Q: What does DFT (r2SCAN) give for V12RhSi3 (space group Pmmm)?
A: The shear modulus of elasticity is 103 GPa, the Young's modulus is 265 GPa, the Poisson ratio is 0.29, the density is 6.42 g/cm³, the bulk modulus is 214 GPa and the A^U is 0.03.